formula & space group & case & method & remark & result & experimental value \\
\hline
tetragonal NbSiSb & P4/nmm & CB electrons & HSE06 with spin–orbit coupling & - & maximum PF/τ at 600 K 1.9 ×10¹⁰ W/(m K² s); maximum PF/τ at 900 K 2.4 ×10¹⁰ W/(m K² s) & - \\
RhSbP & P21/c & - & DFT (r2SCAN) & - & 3p orbital population per P atom (occupied states) 3.5; mean energy of the filled phosphorus 3p states measured from the valence band edge -3.84 eV & - \\
L21 ScNi2Sn & - & - & DFT (r2SCAN) & - & E_form -0.53 eV/atom & - \\
monoclinic HfZrTiSeS5 & Cm & - & r2SCAN+D3(BJ) & - & volume per atom 22.0 Å^3/atom & - \\
monoclinic Sr2TiO(PO4)2 & Cc & Ti interstitial (Ti(i)) & r2SCAN with HSE06 band edges & further charges may be stable & charge-state transition level (4+/3+) referenced to the VBM 2.51 eV; charge-state transition level (4+/3+) under the CBM 2.02 eV; charge-state transition level (3+/2+) referenced to the VBM 3.09 eV; charge-state transition level (3+/2+) under the CBM 1.44 eV; charge-state transition level (2+/+) referenced to the VBM 3.79 eV; charge-state transition level (2+/+) under the CBM 0.75 eV & - \\
YAuO2 & R-3m & - & DFT (r2SCAN) & - & frequency of the strongest IR mode 337 cm^-1; band strength A of the most intense IR absorption 1299 km/mol; combined IR intensity of all vibrational modes 2518 km/mol; maximum polar-mode LO frequency ωLO 673 cm^-1 & - \\
Zn2Ti3O8 & C2/m & electrons & HSE06 with spin–orbit coupling & - & thermopower S with 1e+18 carriers/cm³ at 600 K -663 uV/K; thermopower S with 1e+19 carriers/cm³ at 600 K -465 uV/K; thermopower S with 1e+20 carriers/cm³ at 600 K -273 uV/K; thermopower S with 1e+21 carriers/cm³ at 600 K -116 uV/K & - \\
triclinic TiTa3(PO4)6 & P1 & - & r2SCAN+U shifted to the HSE06 gap & - & refractive index at 589 nm in a direction 18° from the b axis 1.81; refractive index at 37° from [001] at a wavelength of 589 nm 1.86; refractive index at 589 nm in a direction 29° from the a axis 1.92 & - \\
tetragonal ordered BaCu2Sn0.5Ge1.5 & P-4m2 & 119Sn Mössbauer resonance & DFT (r2SCAN) & - & Sn Mössbauer shift δ (w.r.t. CaSnO3 or SnO2) 2.07 mm/s; electric quadrupole splitting at the tin nucleus 1.67 mm/s; tin electric field gradient (Vzz) -20.2 ×10²¹ V/m²; asymmetry parameter of the electric field gradient at Sn 0.00 & - \\
hexagonal KMo3S3 & P63/m & p-type carriers & HSE06 with spin–orbit coupling & - & thermopower S with 1e+18 carriers/cm³ at 300 K 1 uV/K; thermopower S with 1e+19 carriers/cm³ at 300 K 4 uV/K & - \\
Li3Lu3Mo2O12 & Ia-3d & (110) surface & r2SCAN+U & - & surface formation energy 0.95 J/m^2 & - \\
monoclinic Cu3PSe3S & Cm & CB electrons & r2SCAN with spin–orbit coupling & The undoped crystal's own electrons and holes change the coefficient by 10 μV/K or more up to 10¹⁸ per cm³ at 600 K and up to 10¹⁹ at 900 K, and the second set's often at heavier doping and lower temperature too. Those values hang on the gap, and on giving electrons and holes the same relaxation time. r2SCAN usually makes a gap too narrow. HSE06 gives these bands a gap of 1.10 eV & maximum PF/τ at 300 K with a Seebeck coefficient of at least 100 μV/K in magnitude 4.9 ×10¹⁰ W/(m K² s); maximum PF/τ at 600 K with a Seebeck coefficient of at least 100 μV/K in magnitude 17 ×10¹⁰ W/(m K² s) & - \\
tetragonal Cu5SnP & P4/mmm & - & DFT (r2SCAN) & - & ρλ figure of merit along the worst transport axis 15.0 ×10⁻¹⁶ Ω m² & - \\
monoclinic Fe2Ni6Ge & C2/m & - & DFT (r2SCAN) & - & magnetic moment at the Fe site 3.04 Bohr magnetons & - \\
triclinic C10H16N4O7Zn & P-1 & - & r2SCAN+rVV10 & - & volume per atom 9.1 Å^3/atom & - \\
orthorhombic Ba2Cu3O5 & Cmmm & at 600 kelvin & DFT (r2SCAN) & - & lattice contribution to the thermal conductivity 2.5 W/m·K; κ_lat without phonon-isotope scattering 2.5 W/m·K; lattice contribution to the thermal conductivity with 100 nm grains 2.0 W/m·K; phonon thermal diffusivity 0.95 mm²/s; volumetric heat capacity at constant volume 2.66 MJ/(m³ K); heat-capacity-weighted phonon–phonon linewidth in per cent of frequency 6.5 & - \\
monoclinic MnPd3Te8 & C2/m & - & r2SCAN+rVV10 & - & volume per atom 24.9 Å^3/atom & - \\
Ca2P2S6 & P21/c & Br on S's site, site 4e at 0.38 0.01 0.76, in the growth that favours it most & r2SCAN with HSE06 band edges & - & E_form (EF at midgap) 1.57 eV & - \\
NiMnSc2O6 & P21/c & at 300 K & r2SCAN+U & - & lattice thermal conductivity κL of an individual 100 nm crystallite along the a axis 3.9 W/m·K; b-axis κph within one 100 nm crystallite 4.0 W/m·K; κL along c in a single 100 nm grain 3.5 W/m·K & - \\
AlPO4 & P-6 & - & DFT (r2SCAN) & - & ρ_calc 2.07 g/cm3; signed distance to the hull of all other phases (positive above) 250 meV atom⁻¹; cohesive energy 5.67 eV/atom & AlPO4 (trigonal, P3121): density = 2.56 g/cm³ (single crystal, 298 K) \\
tetragonal LiBeP & P4/nmm & - & DFT (r2SCAN) & - & square root of the per-axis mean-square displacement (MSD) of Li at 298 K 0.136 Å; square root of the per-axis mean-square displacement (MSD) of Be at 298 K 0.093 Å; square root of the per-axis mean-square displacement (MSD) of P at 298 K 0.078 Å & - \\
rhombohedral CsBiSTe & R3m & - & hybrid DFT (HSE06) & - & bulk elastic modulus 31 GPa & - \\
monoclinic Sr2GaSiP & P21/m & - & r2SCAN+rVV10 & - & square root of the per-axis mean-square displacement (MSD) of Sr at 0 K 0.046 Å; square root of the per-axis mean-square displacement (MSD) of Ga at 0 K 0.046 Å; square root of the per-axis mean-square displacement (MSD) of Si at 0 K 0.058 Å; square root of the per-axis mean-square displacement (MSD) of P at 0 K 0.053 Å & - \\
Pnma YCuS2(100) on P63/mmc WS2(0001) & - & - & r2SCAN+rVV10 with HSE06 band edges & - & valence band offset Ev(YCuS2) − Ev(WS2) -0.69 eV; conduction band offset Ec(YCuS2) − Ec(WS2) 0.46 eV & - \\
monoclinic TlBi2PuO8 & C2/m & - & DFT (r2SCAN) & - & 6s orbital population per Tl atom (occupied states) 0.9; mean energy of the filled thallium 6s states measured from the valence band edge -5.79 eV; 6p orbital population per Tl atom (occupied states) 0.7; mean energy of the filled thallium 6p states measured from the valence band edge -3.71 eV; 6s orbital population per Bi atom (occupied states) 1.8; mean energy of the filled bismuth 6s states measured from the valence band edge -8.47 eV & - \\
orthorhombic Mg3MoN4 & Pmn21 & antisite Mo on the Mg sublattice (Mo(Mg)), 4b site (0.25, 0.33, 0.5), in equilibrium with the compound's decomposition products & r2SCAN with HSE06 band edges & - & E_form (EF at midgap) 3.29 eV & - \\
luneburgite Mg3[BPO4(OH)3]2·6H2O & - & p-type carriers & HSE06 with spin–orbit coupling & The holes are so heavy that they may hop rather than move in bands, which the calculation assumes & thermopower S with 1e+18 carriers/cm³ at 600 K 801 uV/K; thermopower S with 1e+19 carriers/cm³ at 600 K 603 uV/K; thermopower S with 1e+20 carriers/cm³ at 600 K 404 uV/K; thermopower S with 1e+21 carriers/cm³ at 600 K 205 uV/K & - \\
Sc12Fe6Sn & Im-3 & - & DFT (r2SCAN) & - & volume per atom 19.8 Å^3/atom & - \\
CaPtAuIn2 & P4/nmm & - & DFT (r2SCAN) & - & free-carrier plasma frequency 5.22 eV; rms Fermi velocity ⟨v_F²⟩^(1/2) 7.22 ×10⁵ m/s; ρλ 13.5 ×10⁻¹⁶ Ω m²; min. plasma freq. 3.97 eV; largest principal value of ωp 5.74 eV; ρ0λ along the best axis 11.0 ×10⁻¹⁶ Ω m² & - \\
cubic ordered Hg0.5Cd0.5Te & P213 & - & hybrid DFT (HSE06) & without spin-orbit coupling & computed bandgap energy 0.19 eV & - \\
monoclinic SrGaF5 & C2/c & - & DFT (r2SCAN) & - & bulk elastic modulus 71 GPa & - \\
tetragonal WFe5Al4 & P4/mmm & - & DFT (r2SCAN) & - & normalized volume derivative of the magnetic moment, (V/M)(dM/dV) 1.65; bulk modulus 136 GPa & - \\